Computed values

crystal & symmetry & method & remark & result \\
\hline
Tl3CO3F & P6_3/m & SevenNet-0 (machine-learned potential) & - & volume of the conventional unit cell 315.6 Å³; number of atoms in the cell 16; volume per atom 19.73 Å³ \\
GaTl8 & C2/m & r2SCAN & - & volume of the conventional unit cell (Z = 2) 520.5 Å³; volume per atom 28.91 Å³ \\
A15 SnV3 & Pm-3n & OFR2 & - & volume of the conventional unit cell 119.0 Å³; number of formula units Z 2 \\
SrMnWO6 & P-1 & r2SCAN+U & - & volume of the conventional unit cell 1003 Å³; number of formula units Z 8; volume per atom 13.93 Å³ \\
ordered Al0.6Ga0.4P0.8Sb0.2 & Cm & GFN1-xTB (tight binding) & - & volume of the conventional unit cell (20 atoms) 449.5 Å³; volume per atom 22.47 Å³ \\
Y3SiS2 & P-3m1 & r2SCAN & - & volume of the conventional unit cell (6 atoms) 136.3 Å³ \\
Fe3Cu3Co2 & Pm & PET-OMat-S (machine-learned potential) & - & volume of the conventional unit cell 92.31 Å³; number of formula units Z 1 \\
C10H9ClN2O6 & P-1 & r2SCAN+rVV10 & - & volume of the conventional unit cell 575.1 Å³; number of formula units Z 2 \\
Ga3Mn5 & Cmmm & r2SCAN & - & volume of the conventional unit cell 226.6 Å³; number of atoms in the cell 16; volume per atom 14.16 Å³ \\
InAgAuCa & F-43m & r2SCAN & - & volume of the conventional unit cell 340.2 Å³; number of formula units Z 4 \\
ThCs2Cl4F2 & C2/m & r2SCAN+rVV10 & - & volume of the conventional unit cell (18 atoms) 536.0 Å³ \\
InBiCl6 & R-3 & HSE06 & - & volume of the conventional unit cell (hexagonal axes, Z = 3) 663.8 Å³ \\
CdZn3Se2Te2 & Pm & MACE-MPA-0 (machine-learned potential) & - & volume of the conventional unit cell (8 atoms) 225.1 Å³ \\
B2TeO6 & P21/c & r2SCAN & - & volume of the conventional unit cell 491.4 Å³; number of atoms in the cell 36 \\
AlInPSb & R3m & SevenNet-0 (machine-learned potential) & - & volume of the conventional unit cell (hexagonal axes) 329.3 Å³; number of formula units Z 3 \\
ordered Sc0.25In0.25Al0.5N & P4/mmm & SCAN+rVV10 & - & volume of the conventional unit cell (8 atoms) 82.78 Å³ \\
BiScZrLa2Sb & Imm2 & SG4 & - & volume of the conventional unit cell 336.3 Å³; number of atoms in the cell 12 \\
InYb3C & Pm-3m & BEEF-vdW & - & volume of the conventional unit cell (Z = 1) 129.5 Å³ \\
Sn3PbSe8 & Cmmm & SevenNet-0 (machine-learned potential) & doubtful: it relaxed to a cell whose proportions differ from the given one's by over 8% & volume of the conventional unit cell 746.0 Å³; number of atoms in the cell 24; volume per atom 31.08 Å³ \\
InTe & I4/mcm & PBEsol & - & volume of the conventional unit cell 487.2 Å³; number of formula units Z 8; volume per atom 30.45 Å³ \\
In4As3P & P-43m & SCAN & - & volume of the conventional unit cell 219.9 Å³; number of formula units Z 1 \\
PuK2Br2Cl4 & C2/m & r2SCAN+rVV10 & - & volume of the conventional unit cell 555.5 Å³; number of formula units Z 2 \\
K2Se5 (potassium pentaselenide) & C2/m & HSE06 & - & volume of the conventional unit cell 415.7 Å³; number of atoms in the cell 14; volume per atom 29.69 Å³ \\
CuK2SbCl6 & Fm-3m & SevenNet-l3i5 (machine-learned potential) & - & volume of the conventional unit cell (40 atoms) 1105 Å³ \\
V3SrO9 & C222_1 & r2SCAN & - & volume of the conventional unit cell 882.4 Å³; number of atoms in the cell 52 \\
InRh6V & P4/mmm & MACE-MPA-0 (machine-learned potential) & - & volume of the conventional unit cell (Z = 1) 117.2 Å³ \\
NbZr2ScC4 & Imma & HSE06 & - & volume of the conventional unit cell 391.1 Å³; number of formula units Z 4; volume per atom 12.22 Å³ \\
Al7Y2Mg & P-4m2 & r2SCAN & - & volume of the conventional unit cell (Z = 1) 203.7 Å³ \\
In2GaN3 & Imm2 & PET-OMAD-S (machine-learned potential) & - & volume of the conventional unit cell 168.4 Å³; number of atoms in the cell 12 \\
CdAsP & I212121 & MS2 & - & volume of the conventional unit cell 281.2 Å³; number of formula units Z 4; volume per atom 23.43 Å³ \\
AlCo7 & Fm-3m & SevenNet-0 (machine-learned potential) & - & volume of the conventional unit cell 346.7 Å³; number of atoms in the cell 32 \\
Zn4GeS6 & Cc & HSE06 & - & volume of the conventional unit cell (44 atoms) 905.5 Å³ \\